DFT results

[r2SCAN+D3(BJ)] As2 F6 H8 Ti1 [P-3m1, No. 164]: volume of the unit cell = 188.3 Å³, number of atoms in the cell = 17, volume per atom = 11.07 Å³